First-principles data

orthorhombic lanthanum vanadium trioxide was studied in r2SCAN+U, where its maximum altermagnetic spin splitting equals 0.05 eV, its mean altermagnetic spin-splitting energy ⟨ΔE⟩ equals 0.010 eV and its energy by which the lowest altermagnetic ordering is favored over its best non-AM competitor equals 9.7 meV per magnetic atom.